First-principles data

NbNi8RhAl2 (space group P4/mmm) by r2SCAN meta-GGA => hyperbolic bandwidth 0.00 eV, interband ε_2 averaged over 800–2500 nm 53
hexagonal CdSe(112̄0)/trigonal Te(101̄0) by r2SCAN+rVV10 with HSE06 band edges => VBM of CdSe relative to Te -1.28 eV, CBM of CdSe relative to Te -0.24 eV
double perovskite NbO₆Sr₂Y, temp. 300 K by r2SCAN meta-GGA => lattice thermal conductivity along the a axis 2.8 W/m-K, lattice thermal conductivity along the b axis 2.7 W/m-K, lattice thermal conductivity along [001] 2.8 W/m-K
HfO₆Sc₂V (space group R3) by r2SCAN+U => energy above the convex hull 47 meV atom⁻¹, density 5.86 g/cc, energy of formation including the spin-orbit interaction -3.520 eV/atom
CoPtScSn (space group F4̄3m) by r2SCAN meta-GGA => formation energy per atom -0.70 eV/atom
Cs2BaCdCl6 (space group Fm-3m) by r2SCAN+rVV10 shifted to the HSE06 gap => zero-frequency electronic refractive index 1.67, electronic part of the relative permittivity (ε_el) 2.80, refractive index at 589 nm 1.70, reciprocal dispersive power 43, direct-transition absorption onset at α = 1 × 10⁴ cm⁻¹ 6.22 eV, calculated blueshift of the absorption onset from the bandgap 0.44 eV
CuPd₅Sb (space group P4/mmm) by r2SCAN meta-GGA (remark: metallic, and in good metals electrons carry most of the heat) => bulk-to-shear modulus ratio 3.41, speed of sound (longitudinal) 4.52 km s⁻¹, speed of sound (transverse waves) 2.08 km s⁻¹, Debye-averaged speed of sound 2.34 km s⁻¹, θ_Debye 275 K, κ_L,min 0.75 W/m-K
GeLi₂S₄Sr (space group I4̄2m), fluorine substitutional on sulfur (F_S), in the growth regime where the defect forms most readily by r2SCAN with HSE06 band edges => defect formation enthalpy with the Fermi energy at midgap 1.51 eV
Cd₂CuNpO₆ (space group C2/m) by r2SCAN meta-GGA => energy above the convex hull 26 meV atom⁻¹, cohesive energy (E_coh) 4.61 eV/atom, density 7.85 g/cc, energy of formation including the spin-orbit interaction -1.893 eV/atom
C4H12F3FeN2O4S (space group P-1) by r2SCAN+rVV10 => mean-field ordering temperature 196 K, Curie–Weiss temperature -203 K, width of the magnon spectrum 20 meV
CrLa₃O₆S₃W (space group P6₃/m), neutral tungsten vacancy (V_W), at the W-rich extreme by r2SCAN meta-GGA => unrelaxed formation energy E_f 17.48 eV, change in net magnetisation 0.2 μB
Ba2HfSe4 (space group I4/mmm), electrons by r2SCAN + spin-orbit coupling (remark: The undoped crystal's own electrons and holes change the coefficient by 10 μV/K or more up to 10¹⁸ per cm³ at 900 K, and the second set's often at heavier doping and lower temperature too. Those values hang on the gap, and on giving electrons and holes the same relaxation time. r2SCAN usually makes a gap too narrow. HSE06 gives these bands a gap of 1.12 eV) => S (300 K, doping 1e+18 cm⁻³) -430 μV K⁻¹, S (300 K, doping 1e+19 cm⁻³) -233 μV K⁻¹, S (300 K, doping 1e+20 cm⁻³) -58 μV K⁻¹